Computed values

Zr2SSeTe2 [P3m1] (pressurized to 1 GPa) was studied in r2SCAN+D3(BJ), where its lowest optical phonon at the zone centre (negative if imaginary) equals 28.13 cm⁻¹.